Calculated properties

| Crystal | Space group | Case | Method | Result |
|---|---|---|---|---|
| Y4AgTe3 | Cmmm, #65 | - | r2SCAN+rVV10 | ħω_p (intraband, unscreened) 2.91 eV; lowest principal unscreened plasma frequency 2.59 eV; lowest volume plasmon energy E_p 14.60 eV; total solar absorptance of an opaque surface 55 %; visible light transmittance of a 10 nm film 53 %; width of the hyperbolic region 0.00 eV |
| Ca3La2Sn4 | P21/c, #14 | Mössbauer signal from 119Sn nuclei | r2SCAN | ⟨δ⟩ relative to CaSnO3 or SnO2 1.89 mm/s |
| MgVO3 | Cmcm, #63 | niobium-for-vanadium substitution, 1/8 substitution | r2SCAN | cell spin magnetic moment 8 μB; highest spin moment of any atom 0.848 μB |
| C9H14CuF3O3S | P-1, #2 | - | r2SCAN | r2SCAN-calculated gap in the absence of spin-orbit effects 4.18 eV |